Simulation summary

According to SG4, Ga4InCuS8 in P-42m, No. 111 has a hole effective mass m_h* harmonically averaged over directions of 1.280 m_e.
According to DFT (PBEsol), SnSc2S4 in Cmcm, No. 63 has a hole effective mass m_h* harmonically averaged over directions of 0.441 m_e.
According to DFT (PBEsol), KSrHgAs in F-43m has a hole effective mass m_h* harmonically averaged over directions of 0.297 m_e, a G_Hill of 20.91 GPa, a Hill-averaged Young's modulus of 51.53 GPa, a C11 of 58.55 GPa and a C12 of 18.80 GPa.
According to DFT (PBEsol), Ca3SSe2 in P-3m1 has a hole effective mass m_h* harmonically averaged over directions of 0.422 m_e, a G_Hill of 37.01 GPa, a Hill-averaged Young's modulus of 90.72 GPa, a C11 of 101.7 GPa and a C12 of 28.16 GPa.